DFT results

Q: What does DFT-r2SCAN give for a neutral V vacancy in V2Ru3Si (Cmmm)?
A: The total magnetic moment difference (cell with one vacancy minus perfect cell) is -3.68 μB.